Computed values

crystal; symmetry; system; theory; remark; result
C₁₄H₆K₂O₁₈Tb₂; P1̄; N dopant on an O site (NO), 2i site at (0.48, 0.93, 0.21), in equilibrium with the host's decomposition products; r2SCAN+rVV10 with HSE06 band edges; further charges may be stable; formation energy with Fermi level in mid gap 2.20 eV
BaMo₂O₂(P₂O₇)₂; P2₁/c; -; r2SCAN+U; without LO-TO splitting; highest zone-center phonon frequency 1240 cm-1
AgMoO2(PO4); P21/c; O vacancy, site 4e at 0.04 0.16 0.76; r2SCAN with HSE06 band edges; -; "transition level above valence band (+2/+1) 1.78 eV; transition level below conduction band (+2/+1) 1.57 eV"
YSi3N5; P212121; holes; HSE06 + spin-orbit coupling; -; "highest power factor over relaxation time (300 K) 10 ×10¹⁰ W/(m K² s); highest power factor over relaxation time (600 K) 13 ×10¹⁰ W/(m K² s)"